Crystal	Symmetry	Case	Theory	E_surf [J/m2]
(10-14) MoCrF6 surface	R-3	outermost layer F, subsurface F and CrMoF2	r2SCAN+U	1.29
(11-20) WPdSrO6 surface	P312	outermost layer O, subsurface O	r2SCAN meta-GGA	1.21
(11-20) ZnCuYAs2 surface	P3m1	outermost layer ZnCuYAs2, subsurface ZnCuYAs2	r2SCAN meta-GGA	0.90
MnCo2Ga8	Cmmm	(110) surface, 6.4 Å film	PET-OMat-S (machine-learned potential)	0.98